Calculated properties

| Formula | Space group | Case | Theory | Remark | Result |
|---|---|---|---|---|---|
| Zr₃S₂Se₄ | R3, no. 146 | ε_[0001] = +2%, uniaxial | r²SCAN+D3(BJ) | - | lowest zone-centre optic mode frequency (negative when imaginary) 64.51 cm^-1 |
| Lu₂Pb₂O₇ | Fd3̄m, no. 227 | using the Lu₂Sn₂O₇ cell parameters | GGA-PBEsol | - | lowest zone-centre optic mode frequency (negative when imaginary) 69.59 cm^-1; linear birefringence (e-ray index minus o-ray index) 0.000 |
| Ag2CoSiTe4 | I-4 | - | PET-OMat-S (machine-learned potential) | not the ground state | lowest zone-centre optic mode frequency (negative when imaginary) 36.07 cm^-1 |
| LiBa₄B₃N₆ | Im3̄m, no. 229 | - | r²SCAN | - | lowest zone-centre optic mode frequency (negative when imaginary) -171.9 cm^-1; mean high-frequency relative permittivity 4.085; long-wavelength index of refraction (isotropic average) 2.021; linear birefringence (e-ray index minus o-ray index) 0.000 |
| PtTe | R3̄m, no. 166 | (0001) plane strained biaxially by -0.8% | r²SCAN+D3(BJ) | - | lowest zone-centre optic mode frequency (negative when imaginary) 89.71 cm^-1 |
| AlB2-type ZrB2 | P6/mmm | -2.4% uniaxial strain along [1-100], other dimensions held | r²SCAN | - | lowest zone-centre optic mode frequency (negative when imaginary) 455.1 cm^-1 |
| HfNb₂Au | P4/mmm, no. 123 | - | PET-OMat-S (machine-learned potential) | - | lowest zone-centre optic mode frequency (negative when imaginary) 63.41 cm^-1 |
| In4BSb5 | Imm2 | - | GGA-PBEsol | - | lowest zone-centre optic mode frequency (negative when imaginary) 32.16 cm^-1 |
| FrRbAg2Te2 | P-3m1 | at 4.5 GPa | GGA-PBEsol | - | lowest zone-centre optic mode frequency (negative when imaginary) 50.73 cm^-1 |
| K₂CoF₂Br₂ | C2/m, no. 12 | - | CHGNet 0.3.0 (machine-learned potential) | - | lowest zone-centre optic mode frequency (negative when imaginary) 40.67 cm^-1 |
| Ag₂CuSn | P4/mmm, no. 123 | - | HSE06 | - | lowest zone-centre optic mode frequency (negative when imaginary) 62.27 cm^-1 |
| Ru₂W₃C₂N₃ | P6̄m2, no. 187 | - | GGA-PBEsol | - | lowest zone-centre optic mode frequency (negative when imaginary) -151.6 cm^-1 |